Computed values

Calculations on rhombohedral Al12As (space group R-3m, rhombohedral) with DFT-r2SCAN yield a unit cell volume (hexagonal axes, Z = 3) of 631.0 Å³ and a volume per atom of 16.18 Å³.
Calculations on rhombohedral tantalum diselenide (TaSe2) (space group R-3m, rhombohedral) with optB86b-vdW yield a unit cell volume (hexagonal axes) of 200.4 Å³ and a number of atoms in the cell of 9.
Calculations on cubic CdZn7Se8 (space group F-43m, cubic) with DFT-r2SCAN yield a unit cell volume of 1502 Å³ and a number of atoms in the cell of 64.
Calculations on orthorhombic Sc2In3AlN6 (space group Pmm2, orthorhombic) with DFT-PBEsol yield a unit cell volume (12 atoms) of 137.7 Å³.
With DFT-PBEsol, we obtain for monoclinic ZrTi2SnS8 (space group C2/m, monoclinic) a unit cell volume of 503.7 Å³ and a number of formula units Z of 2.
Calculations on trigonal Bi2FeTe5 (space group P-3m1, trigonal) with r2SCAN+rVV10 yield a unit cell volume of 1611 Å³ and a number of atoms in the cell of 48.
Calculations on monoclinic Cs8SeSTe2 (space group P2/m, monoclinic) with DFT-HSE06 yield a unit cell volume of 645.7 Å³ and a number of formula units Z of 1.
Calculations on orthorhombic CaLa2ZrO6 (space group Ibca, orthorhombic) with DFT-r2SCAN yield a unit cell volume (Z = 8) of 1284 Å³ and a volume per atom of 16.05 Å³.